Calculated properties

| formula | symmetry | system | functional | remark | result |
|---|---|---|---|---|---|
| orthorhombic BeSiN2 | Pna21 | - | r2SCAN+D3 | - | elastic constant C33 553 GPa; elastic constant C44 170 GPa; elastic constant C66 198 GPa |
| LiSrAcS3 | P21/m | - | r2SCAN+rVV10 | - | electron mass (along b) 0.38 m_e; electron mass (at 4° from c) 0.41 m_e; electron mass (at 4° from the normal to the bc plane) 1.6 m_e |
| NdPt$_3$B | No. 99 | holes in the valence band | r2SCAN+SOC | The undoped crystal's own electrons and holes change the coefficient by 10 μV/K or more up to 10²¹ per cm³ at 300 K, up to 10²¹ at 600 K and up to 10²¹ at 900 K, and the second set's often at heavier doping and lower temperature too. Those values, of which some even have their sign reversed, hang on the overlap, and on giving electrons and holes the same relaxation time. r2SCAN can close a real gap. In the DFT code and without spin-orbit coupling, HSE06 gives these bands no gap | highest power factor over relaxation time (600 K) 0.017 ×10¹⁰ W/(m K² s); highest power factor over relaxation time (900 K) 0.21 ×10¹⁰ W/(m K² s) |
| orthorhombic zinc tantalate | - | nitrogen incorporated on the oxygen sublattice, Wyckoff 8d, x = 0.24, y = 0.21, z = 0.07, optimal growth conditions for forming this defect | r2SCAN with HSE06 band edges | - | formation energy with Fermi level at valence band top (charge +1) 1.12 eV; formation energy with Fermi level at valence band top (charge 0) 2.54 eV; formation energy with Fermi level at valence band top (charge -1) 4.12 eV |